Computed values

Y2Au2Tl (P4/mbm, no. 127) by r2SCAN -> unit cell volume (10 atoms) 237.0 Å³
KSbTe (P21/m) by r2SCAN+rVV10 -> unit cell volume 226.7 Å³, number of atoms in the cell 6